Formula & Space group & Theory & Result \\
\hline
Gd$_{3}$Co$_{2}$Ge$_{4}$ & C2/m & r²SCAN & elastic tensor component C$_{46}$ 7.9 GPa \\
KLaSiSe4 & P21 & r2SCAN+rVV10 & elastic tensor component C$_{44}$ 10.7 GPa; elastic tensor component C$_{55}$ 13.8 GPa; elastic tensor component C$_{66}$ 12.8 GPa; elastic tensor component C$_{15}$ -9.4 GPa; elastic tensor component C$_{25}$ 1.0 GPa; elastic tensor component C$_{35}$ 1.9 GPa \\